First-principles data

| formula | symmetry | functional | result |
|---|---|---|---|
| Cu3Co2AlO6 | P63/mcm | r2SCAN+U | volume of the conventional unit cell 236.6 Å³; number of atoms in the cell 24 |
| TlICl2 | R-3m | r2SCAN+rVV10 | unit cell volume (hexagonal axes) 363.8 Å³; number of atoms in the cell 12 |